Calculated properties

Mn$_4$TaTi$_3$ (space group No. 47) by r2SCAN -> conventional cell volume 110.1 Å³, number of atoms in the cell 8, volume per atom 13.76 Å³
α-VSr$_2$O$_4$ by MACE-MPA-0 (machine-learned potential) -> conventional cell volume (Z = 2) 192.4 Å³